compound; space group; method; compression modulus [GPa]
HfTa₂Al₄; I4/mmm, #139; DFT (r2SCAN); 148
TaGe; Pnma, #62; DFT (r2SCAN); 182
ScPSe3S; P-1; r2SCAN+rVV10; 23
Y4Au3Ga; Pmm2; DFT (r2SCAN); 84
Ba₂AgO₂F; R-3m, #166; PET-OMAD-S (machine-learned potential); 49
V3CrIn2C2; P3m1; DFT (r2SCAN); 143
Mg₂AgGa₃; Pmm2, #25; DFT (r2SCAN); 65
Sc2Cu2Zn15; R-3m; DFT (r2SCAN); 103
Zr₂Si₃S; Cmcm, #63; DFT (r2SCAN); 134
CaPS₃; R-3, #148; PET-MAD-S 1.6+D3(BJ) (machine-learned potential); 25
Sr₂AlSi; Amm2, #38; DFT (r2SCAN); 38
La₂ZnIrO₆; R-3, #148; DFT (r2SCAN); 171